tetragonal MgSb2O6 (P4_2/mnm) by MPB, on r2SCAN with the gap of HSE06 => shortest wavelength with anomalous dispersion in a waveguide 600 nm
tetragonal Lu2Ba3O6 (I4/mmm) by MPB, on r2SCAN with the gap of HSE06 => shortest wavelength with anomalous dispersion in a waveguide 662 nm